Calculated properties

Within r2SCAN meta-GGA, In6TeO12 in R-3 (at 300 K) is found to have a lattice thermal conductivity within one 100 nm grain (a) of 2.8 W/(m K), a lattice thermal conductivity within one 100 nm grain (b) of 2.8 W/(m K) and a lattice thermal conductivity within one 100 nm grain (c) of 3.8 W/(m K).
Within r²SCAN+rVV10 with HSE06 band edges, the PtSeTe/Mo0.25W0.75S2 vdW heterojunction (remark: this method failed a lab check: barrier for holes) is found to have a hole barrier from the lower sheet into the upper of -1.063 eV.
Within r²SCAN+U, Eu3MnO6 in R-3 is found to have a nearest neighbours (Mn–O) of 1.93 Å and a nearest neighbours (Eu–O) of 2.32 Å.
Ba3LaO4 in I4/mmm, #139 was studied in r2SCAN meta-GGA, where its field gradient Vzz (La) equals -20.3 ×10²¹ V/m², its field gradient's asymmetry (La) equals 0.00, its quadrupole coupling size (La) equals 101 MHz and its highest NQR line (La) equals 21.7 MHz.
Within r²SCAN+rVV10, Na3Sr2YbBiAs2 in Amm2, #38 is found to have an interband ε2 (3 eV) of 12 and an interband ε2 (5 eV) of 7.1.
the PbSe(100) [Fm-3m]/SrS2(001) [I4/mcm] interface was studied in r²SCAN+rVV10 with HSE06 band edges, where its valence offset (film less substrate) equals 2.03 eV and its conduction offset (film less substrate) equals -0.0300 eV.
Co4RuAl5 in P4/mmm, #123 was studied in r2SCAN meta-GGA (remark: metallic, and in good metals electrons carry most of the heat), where its electronic thermal conductivity by Wiedemann Franz at 300 K equals 100 W/(m K), its bulk over shear modulus equals 1.36, its longitudinal sound speed equals 7.31 km/s, its transverse sound speed equals 4.45 km/s, its mean sound speed equals 4.91 km/s, its Debye temperature equals 642 K and its minimum lattice thermal conductivity equals 1.7 W/(m K).
gadolinium dodecaboride in Fm-3m, #225 was studied in r2SCAN meta-GGA, where its interband ε2 (0.5 eV) equals 43, its interband ε2 (0.75 eV) equals 16, its interband ε2 (1 eV) equals 7.8, its interband ε2 (1.25 eV) equals 3.6, its interband ε2 (1.5 eV) equals 2.1 and its interband ε2 (2 eV) equals 6.3.
Within r²SCAN+rVV10, C18H32CuN2O8P2 in P-1, #2 is found to have a nearest neighbours (H–O) of 0.97 Å, a nearest neighbours (H–C) of 1.08 Å, a nearest neighbours (N–C) of 1.34 Å, a nearest neighbours (C–C) of 1.38 Å, a nearest neighbours (P–O) of 1.52 Å and a nearest neighbours (Cu–O) of 1.97 Å.
ordered Mg0.25Cd0.5Zn0.25Se in I-4, #82 was studied in r²SCAN+rVV10, where its bulk over shear modulus equals 3.11, its longitudinal sound speed equals 4.00 km/s, its transverse sound speed equals 1.90 km/s, its mean sound speed equals 2.14 km/s, its Debye temperature equals 214 K and its minimum lattice thermal conductivity equals 0.49 W/(m K).
Within r2SCAN meta-GGA, La2PN4 in Pnma, #62 is found to have a formation energy of -1.30 eV per atom.
KAu5 in P6/mmm was studied in r2SCAN meta-GGA, where its states at Fermi level with spin-orbit coupling equals 0.23 per eV per atom.
NaGdCu2F8 in I422, #97 was studied in r²SCAN+U, where its magnetisation equals 0.39 T.
SrHfF6 in P2_1/c, #14 was studied in r2SCAN meta-GGA, where its field gradient Vzz (Sr) equals 8.55 ×10²¹ V/m², its field gradient's asymmetry (Sr) equals 0.36, its quadrupole coupling size (Sr) equals 63.1 MHz, its highest NQR line (Sr) equals 10.4 MHz, its field gradient Vzz (Hf) equals 17.4 ×10²¹ V/m² and its field gradient's asymmetry (Hf) equals 0.48.
Y2Zn7Al in P4mm, #99 was studied in r2SCAN meta-GGA, where its density equals 6.15 g/cm³, its energy above competing phases equals 21 meV/atom, its cohesive energy equals 2.59 eV/atom and its states at Fermi level equals 0.44 per eV per atom.
Ta2W4Mo in R-3m, #166 (under uniaxial strain of +1.2% in the [0001] direction) was studied in EAM (force field), where its volume equals 16.5 Å³ per atom.
Within r²SCAN+rVV10, defect chalcopyrite magnesium gallium selenide (T/K = 600) is found to have a lattice thermal conductivity (a) of 2.7 W/(m K), a lattice thermal conductivity (b) of 2.7 W/(m K) and a lattice thermal conductivity (c) of 4.0 W/(m K).
Ra2BiIrO6 in Fm-3m, #225 was studied in r2SCAN meta-GGA, where its interband ε2 (0.5 eV) equals 2.9, its interband ε2 (0.75 eV) equals 0.20, its interband ε2 (1 eV) equals 0.46, its interband ε2 (1.25 eV) equals 0.57, its interband ε2 (1.5 eV) equals 0.44 and its interband ε2 (2 eV) equals 0.45.
Sn(PO4)(OH) in P-1, #2 was studied in r²SCAN + SOC, where its valence spin splitting equals 0.00 meV, its valence spin splitting coefficient α equals 0.00 eV Å, its conduction spin splitting equals 0.00 meV and its conduction spin splitting coefficient α equals 0.00 eV Å.
Ti4FeRh in P4/mmm, #123 was studied in r2SCAN meta-GGA, where its site moments (Fe) equals 0.77 μB.
Within r2SCAN meta-GGA, Hf2NbCo2 in Immm, #71 is found to have a quadrupole coupling size (Nb) of 67.6 MHz, a highest NQR line (Nb) of 11.2 MHz, a field gradient Vzz (Co) of 2.11 ×10²¹ V/m², a field gradient's asymmetry (Co) of 0.25, a quadrupole coupling size (Co) of 21.4 MHz and a highest NQR line (Co) of 4.57 MHz.
Within r²SCAN with HSE06 band edges, a Zn self-interstitial in Cs3ZnH5 in I4/mcm, #140 (remark: further charges may be stable) is found to have a transition level above valence band (+2/0) of 2.13 eV, a transition level below conduction band (+2/0) of 1.58 eV, a transition level above valence band (0/-1) of 3.24 eV and a transition level below conduction band (0/-1) of 0.47 eV.
Within r2SCAN meta-GGA, MgAg2SiPo4 in I-4 is found to have a formation energy of -0.12 eV per atom.
Within a hydrogen-like model (on r²SCAN's band mass), Ge-site Al in ordered Cd0.5Zn0.5GeP2 in I-4, #82 (remark: a hydrogen-like estimate) is found to have a defect's acceptor level, above the valence-band top of 0.03 eV and a defect's deepest level, from the nearer band edge of 0.03 eV.
Within DFT (PBEsol), BaTiP2S8 in P-3, #147 (+1.5% isotropic strain within the (0001) plane) is found to have a lowest optical phonon at the zone centre (negative if imaginary) of 50.91 cm⁻¹.
P63/mmc MoTe2(0001) on I41/a HfGeO4(112) was studied in r²SCAN+rVV10, where its work of separation equals 0.47 J/m², its shortest distance across equals 3.06 Å and its interface dipole equals -0.66 eV.
Within WC, HfSeH2 in R3m, #160 is found to have a mean electron effective mass of 0.30 electron masses.
Within r²SCAN+U, colquiriite-type LiCaCrF6 is found to have an energy above hull of 0.0 meV/atom and a density of 3.23 g/cm³.
The (10-1) surface of double perovskite Ca2FeOsO6 (terminated by half a plane of O over half a plane of O, O, Ca2FeOs, O, 2 O, 2 O and O) was studied in r²SCAN+U, where its surface energy equals 1.40 J/m².
Hf3B2 in P4/mbm, #127 was studied in HSE06 hybrid DFT, where its volume equals 14.7 Å³ per atom.
The (10-11) surface of WRu3 in P-6m2, #187 (terminated by W over Ru and, on the other side, terminated by Ru over Ru and Ru) was studied in r2SCAN meta-GGA, where its mean surface energy equals 3.05 J/m² and its mean tensile surface stress averaged over directions equals 3.8 N/m.
N-type conduction in lithium perchlorate in Pnma, #62 was studied in r²SCAN + SOC, where its Seebeck coefficient at 300 K (doping 1e+18 per cm³) equals -474 μV/K, its Seebeck coefficient at 300 K (doping 1e+19 per cm³) equals -280 μV/K, its Seebeck coefficient at 300 K (doping 1e+20 per cm³) equals -110 μV/K and its Seebeck coefficient at 300 K (doping 1e+21 per cm³) equals -31 μV/K.